Calculated properties

With r2SCANh, we obtain for lutetium gold scandium selenide (LuAu₂ScSe₄) (P2₁/c) a magnetic moment of 0.00 μB/formula unit.
Calculations on tantalum titanium molybdenum phosphide (TaTi₂MoP₄) (Pmm2) with PBEsol+SOC (remark: another spin order may be lower) yield a magnetic moment of 0.62 μB per formula unit.
With r2SCAN, we obtain for scandium hafnium nitride (Sc₂HfN) (R3̄m) (remark: the magnetic order is undecided) a magnetic moment of 0.00 μB per formula unit.
Calculations on Co₂As (dicobalt arsenide) (P6̄2m) with r2SCAN yield a total magnetic moment of 1.11 μB per formula unit.
With r2SCAN+U, we obtain for Cs2MgNiO4 (I-4) a magnetic moment of 4.0 μB per formula unit.
With r2SCAN0, we obtain for 1T-vanadium diselenide (remark: in its own antiferromagnetic order) a magnetic moment of 0.00 μB/formula unit.
Calculations on Ti2VO4 (C2/m) with r2SCAN+U yield a net moment per formula unit of 0.00 μB.
Calculations on CeAgSi2 (Cmcm) with HSE06 (remark: other calculations of this phase find no net moment) yield a magnetic moment of 1.0 μB per formula unit.
Calculations on RuCaSrBaO₆ (F4̄3m) with WC (remark: not the ground state) yield a magnetic moment of 1.91 μB per formula unit.
With HSE06, we obtain for intermetallic Y₃Co₂Zn (P4/mmm) (remark: another spin order may be lower) a total magnetic moment of 1.31 μB/formula unit.
With r2SCAN, we obtain for RbFeAlF6 (Imma) a total magnetic moment of 0.00 μB per formula unit.
With r2SCAN, we obtain for ZnRuO4 (P2/c) a net magnetic moment of 0.00 μB per formula unit.
With r2SCAN, we obtain for intermetallic Ca₂LaTl (P4/mmm) a net magnetic moment of 0.00 μB per formula unit.
With PBEsol, we obtain for intermetallic CrRh₃ (P6₃/mmc) a net magnetic moment per f.u. of 0.41 μ_B.
With MS1, we obtain for Al₂CoSO₈ (Cmmm) (remark: another spin order may be lower) a total magnetic moment per formula unit of 1.00 μB.
Calculations on NaFeF3 (Cmcm) with HSE06 (remark: other calculations of this phase find no net moment) yield a magnetic moment per formula unit of 4.0 μB.
Calculations on intermetallic Cs₃Ag (Cmcm) with r2SCAN (remark: the magnetic order is undecided) yield a net magnetic moment per f.u. of 0.19 μ_B.
With r2SCAN+U, we obtain for potassium manganese oxide (K₃MnO₃) (P2₁/c) a net magnetic moment of 0.00 μB/formula unit.
With r2SCAN, we obtain for intermetallic YAu₂ (Imma) a net moment per formula unit of 0.00 μB.
With r2SCAN, we obtain for SrRh4As3 (P4/mmm) a net moment of 0.00 μB/formula unit.
Calculations on intermetallic Co₂PdPtFe₈ (C2/m) with LDA (remark: another spin order may be lower) yield a magnetic moment of 24.60 μB/formula unit.
Calculations on intermetallic TiMoTc (Cmcm) with r2SCAN+rVV10 yield a net moment of 0.00 μB/formula unit.
Calculations on tantalum nickel oxide (Ta₃NiO₈) (Cm) with r2SCAN (remark: another spin order may be lower) yield a total spin moment per formula unit of 1.99 μB.
Calculations on copper manganese gallium selenide (CuMnGaSe₃) (P1) with PBEsol (remark: another spin order may be lower) yield a magnetic moment of 4.99 μB per formula unit.
Calculations on scandium iron oxide (ScFeO₃) (Amm2) with AM05 (remark: not the ground state) yield a total magnetic moment of 4.62 μB/formula unit.
Calculations on scandium vanadium oxide (ScV₃O₆) (R3) with HISS (remark: other calculations of this phase find no net moment) yield a net magnetic moment of 6.0 μB/formula unit.
With r2SCAN, we obtain for YNi4Ge2 (P42/mnm) a net moment per formula unit of 0.00 μB.
With MS2, we obtain for ruthenium germanide (Ru₃Ge) (Pm3̄m) (remark: another spin order may be lower) a net moment per formula unit of 2.41 μB.
Calculations on CuZnO2 (Ima2) with revPBE (remark: another spin order may be lower) yield a total spin moment of 0.58 μB per formula unit.
With r2SCAN, we obtain for AgPtAsO6 (P-31c) a magnetic moment of 0.00 μB/formula unit.
With r2SCAN, we obtain for barium strontium gold nitride (BaSrAuN) (Cmcm) a net magnetic moment per f.u. of 0.00 μ_B.
With r2SCAN, we obtain for Y₂₀Si₁₁Bi (Amm2) a total spin moment of 0.00 μB/formula unit.